Simulation summary

Within GGA-PBEsol, InAl2PAs2 (space group P3m1) is found to have a unit-cell volume of 142.2 Å³ and a number of formula units Z of 1.
Cs3AcBr6 (space group R-3c) was studied in r2SCAN+rVV10, where its volume of the unit cell (hexagonal axes) equals 2755 Å³ and its number of atoms in the cell equals 60.
CaPbTeO6 (space group P42nm) was studied in r²SCAN, where its volume of the conventional unit cell equals 239.8 Å³ and its number of formula units Z equals 2.
Hf3SbN (space group Cmcm) was studied in r²SCAN, where its unit-cell volume (Z = 4) equals 348.8 Å³.
CoFe2SiN4 (space group I-42m) was studied in r²SCAN, where its volume of the unit cell equals 168.6 Å³, its number of formula units Z equals 2 and its volume per atom equals 10.54 Å³.
Within rMS-RPBEl, Ti2TaMoNb2C6 (space group C2) is found to have a unit-cell volume of 257.0 Å³ and a number of atoms in the cell of 24.
Within r2SCAN+U, Li8Mn3Si4O15 (space group C2) is found to have a unit cell volume of 616.2 Å³ and a number of formula units Z of 2.
Within GGA-PBE, NaCl-type YBi is found to have a unit cell volume (8 atoms) of 253.7 Å³.
NbMoCN (space group R3m) was studied in TM, where its volume of the conventional unit cell (hexagonal axes, 12 atoms) equals 128.7 Å³.
Within EAM (force field), Cu5Fe (space group Cmmm) is found to have a unit cell volume (12 atoms) of 142.6 Å³.
MgZrCu (space group P4/nmm) was studied in EAM (force field) (remark: doubtful: it relaxed to a cell whose proportions differ from the given one's by over 8%), where its cell volume equals 115.3 Å³ and its number of atoms in the cell equals 6.
Within LDA, C20F18 (space group C2) is found to have a conventional cell volume (Z = 2) of 789.1 Å³.
Within r²SCAN, Ag4CaSb2 (space group R-3m) is found to have a unit cell volume (hexagonal axes) of 469.6 Å³ and a number of formula units Z of 3.
Na2CaHfO4 (space group P2/m) was studied in r²SCAN, where its unit cell volume (Z = 1) equals 102.3 Å³ and its volume per atom equals 12.79 Å³.
YbAl2Si2 (space group P-3m1) was studied in r²SCAN, where its unit-cell volume (5 atoms) equals 100.5 Å³ and its volume per atom equals 20.09 Å³.
Within r²SCAN, ZnAl2B2ON4 (space group P21) is found to have a volume of the conventional unit cell (20 atoms) of 200.0 Å³.
Within r²SCAN, NiSiAsP2 (space group Cm) is found to have a unit-cell volume of 162.9 Å³ and a number of atoms in the cell of 10.
Within BEEF-vdW, Ni3In2Sn (space group R32) is found to have a conventional cell volume (hexagonal axes, Z = 6) of 656.7 Å³.
Within vdW-DF-cx, Mg3La (space group Fm-3m) is found to have a unit cell volume (Z = 4) of 415.2 Å³.
Sc2NS (space group R-3m) was studied in r²SCAN, where its volume of the conventional unit cell (hexagonal axes, Z = 3) equals 172.4 Å³ and its volume per atom equals 14.37 Å³.
CsAg7Bi8F32 (space group I4/mmm) was studied in GGA-PBEsol, where its volume of the unit cell equals 1488 Å³, its number of atoms in the cell equals 96 and its volume per atom equals 15.50 Å³.
Tl3InCl4 (space group Im-3m) was studied in r2SCAN+rVV10, where its unit cell volume equals 435.0 Å³ and its number of atoms in the cell equals 16.
Within GGA-PBEsol, CuCdHfSnO6 (space group R3) is found to have a cell volume (hexagonal axes, Z = 3) of 361.3 Å³.
LiIn2Ga (space group P4/mmm) was studied in r²SCAN, where its unit cell volume (4 atoms) equals 82.52 Å³.